Formula, Space group, Theory, Result
tetragonal Ba₂Au₄GeSi₃, #115, r2SCAN meta-GGA, energy above hull 60 meV/atom; cohesive energy 4.05 eV/atom; states at Fermi level 0.42 per eV per atom; unenhanced Sommerfeld coefficient 10.0 mJ/(mol K²); density 9.35 g/cm³; formation energy with spin-orbit coupling -0.506 eV/atom
monoclinic Sr₃Ni₄Ga₂, #12, r2SCAN meta-GGA, energy above hull 40 meV/atom; cohesive energy 3.57 eV/atom; states at Fermi level 0.56 per eV per atom; unenhanced Sommerfeld coefficient 11.88 mJ/(mol K²); density 5.63 g/cm³